Formula, Space group, Method, Magnetic moment per formula unit [μB]
Ti7Pt8InSi8, F-43m, r2SCAN, 0.00
potassium triborate, C2, r²SCAN+rVV10, 0.00